Computed values

[PBEsol+DMFT] Nb4W in I4/m: Sommerfeld coefficient γ = 15.305 mJ/(mol K²)
[PBEsol+DMFT] tetragonal calcium rhodium silicide (CaRh2Si2) in #139: Sommerfeld coefficient γ = 3.775 mJ/(mol K²)